crystal  space group  lab value  functional  result
HfZr12In3  P4/mmm  -  r2SCAN  E above hull 24 meV per atom; energy of cohesion 5.32 eV/atom; DOS(EF) 0.93 per eV per atom; γ_bare 35.2 mJ/(mol K²); ρ 7.43 g/cm3; formation enthalpy with spin-orbit coupling -0.208 eV/atom
CrMn2NZn  P4/mmm, tetragonal  -  r2SCAN  E above hull 48 meV per atom; energy of cohesion 3.59 eV/atom; DOS(EF) 0.20 per eV per atom; γ_bare 2.30 mJ/(mol K²); ρ 6.50 g/cm3
Co5Zn  P-62m  -  r2SCAN  E above hull 63 meV per atom; energy of cohesion 4.14 eV/atom; DOS(EF) 0.61 per eV per atom; γ_bare 8.64 mJ/(mol K²); ρ 9.04 g/cm3
AlFeMnNi  F-43m, cubic  -  r2SCAN  E above hull 86 meV per atom; energy of cohesion 4.30 eV/atom; DOS(EF) 0.47 per eV per atom; γ_bare 4.40 mJ/(mol K²); ρ 6.92 g/cm3
Co3Ga4  C2/m, monoclinic  -  r2SCAN  E above hull 34 meV per atom; energy of cohesion 3.81 eV/atom; DOS(EF) 0.24 per eV per atom; γ_bare 3.85 mJ/(mol K²); ρ 8.22 g/cm3
CuNi2Pd4  P1, triclinic  -  r2SCAN  E above hull 50 meV per atom; energy of cohesion 4.23 eV/atom; DOS(EF) 0.70 per eV per atom; γ_bare 11.55 mJ/(mol K²); ρ 10.71 g/cm3
Al2MgO12P3  Cc, monoclinic  -  r2SCAN  E above hull 122 meV per atom; energy of cohesion 5.58 eV/atom; DOS(EF) 0.33 per eV per atom; γ_bare 14.2 mJ/(mol K²); ρ 1.60 g/cm3
Ru3Sc2Zr  P-3m1, trigonal  -  r2SCAN  E above hull 1 meV per atom; energy of cohesion 6.10 eV/atom; DOS(EF) 0.52 per eV per atom; γ_bare 7.32 mJ/(mol K²); ρ 8.08 g/cm3
L21 AlCu2Zr  -  -  r2SCAN  E above hull 7 meV per atom; energy of cohesion 4.66 eV/atom; DOS(EF) 0.30 per eV per atom; γ_bare 2.80 mJ/(mol K²); ρ 6.82 g/cm3
Ru2ScY  Fm-3m, cubic  -  r2SCAN  E above hull 44 meV per atom; energy of cohesion 5.58 eV/atom; DOS(EF) 0.64 per eV per atom; γ_bare 6.00 mJ/(mol K²); ρ 7.82 g/cm3
ordered Ta0.75Nb0.25Te2  R-3m, rhombohedral  -  r2SCAN+rVV10  E above hull 40 meV per atom; energy of cohesion 4.74 eV/atom; DOS(EF) 0.64 per eV per atom; γ_bare 4.50 mJ/(mol K²); ρ 8.31 g/cm3; formation enthalpy with spin-orbit coupling -0.413 eV/atom
PdPt2Ti5  P-4m2, tetragonal  -  r2SCAN  E above hull 0.0 meV per atom; energy of cohesion 5.62 eV/atom; DOS(EF) 0.74 per eV per atom; γ_bare 14.00 mJ/(mol K²); ρ 9.79 g/cm3; formation enthalpy with spin-orbit coupling -0.760 eV/atom
Zr4PdAg  P4/mmm  -  r2SCAN  E above hull 0.0 meV per atom; energy of cohesion 5.25 eV/atom; DOS(EF) 0.46 per eV per atom; γ_bare 6.48 mJ/(mol K²); ρ 7.75 g/cm3
Cu3Ge4MnSr2  P-4m2, tetragonal  -  r2SCAN  E above hull 39 meV per atom; energy of cohesion 3.80 eV/atom; DOS(EF) 0.32 per eV per atom; γ_bare 7.6 mJ/(mol K²); ρ 6.25 g/cm3
Rh5PdSn3  P63/mcm  -  r2SCAN  E above hull 37 meV per atom; energy of cohesion 4.93 eV/atom; DOS(EF) 0.85 per eV per atom; γ_bare 18.09 mJ/(mol K²); ρ 11.29 g/cm3; formation enthalpy with spin-orbit coupling -0.362 eV/atom
Gd2Co12P7  P-6  -  r2SCAN  E above hull 0.0 meV per atom; energy of cohesion 4.92 eV/atom; DOS(EF) 0.33 per eV per atom; γ_bare 16.2 mJ/(mol K²); ρ 8.19 g/cm3
Ag2Al  Cm  Ag2Al (Mg type (hP2), P63/mmc): density 8.12 g/cm³  r2SCAN  E above hull 13 meV per atom; energy of cohesion 3.15 eV/atom; DOS(EF) 0.25 per eV per atom; γ_bare 1.77 mJ/(mol K²); ρ 8.10 g/cm3
NiS4Y6  Cmcm, orthorhombic  -  r2SCAN  E above hull 6 meV per atom; energy of cohesion 5.48 eV/atom; DOS(EF) 0.46 per eV per atom; γ_bare 11.9 mJ/(mol K²); ρ 4.84 g/cm3
Nb5Ti  Cmmm, orthorhombic  -  r2SCAN  E above hull 20 meV per atom; energy of cohesion 6.12 eV/atom; DOS(EF) 1.47 per eV per atom; γ_bare 20.82 mJ/(mol K²); ρ 7.94 g/cm3
Ca5Ni6Ge6  Im-3m  -  r2SCAN  E above hull 31 meV per atom; energy of cohesion 4.17 eV/atom; DOS(EF) 0.36 per eV per atom; γ_bare 14.6 mJ/(mol K²); ρ 5.44 g/cm3
AgAl2Sc  Pnma, orthorhombic  -  r2SCAN  E above hull 20 meV per atom; energy of cohesion 3.90 eV/atom; DOS(EF) 0.13 per eV per atom; γ_bare 1.20 mJ/(mol K²); ρ 4.79 g/cm3
Co2Ga9Y3  Immm, orthorhombic  -  r2SCAN  E above hull 30 meV per atom; energy of cohesion 3.93 eV/atom; DOS(EF) 0.19 per eV per atom; γ_bare 6.3 mJ/(mol K²); ρ 7.00 g/cm3
C2GeSSc4  P-6m2, hexagonal  -  r2SCAN  E above hull 27 meV per atom; energy of cohesion 5.91 eV/atom; DOS(EF) 0.09 per eV per atom; γ_bare 1.68 mJ/(mol K²); ρ 3.98 g/cm3
S3Sc6Se2Si  C2/m, monoclinic  -  r2SCAN  E above hull 21 meV per atom; energy of cohesion 5.39 eV/atom; DOS(EF) 0.43 per eV per atom; γ_bare 12.1 mJ/(mol K²); ρ 4.00 g/cm3